DFT results

Calculations on LaPdBi (F-43m) with r²SCAN+rVV10 (remark: without LO-TO splitting) yield a top optical phonon of 130 cm-1.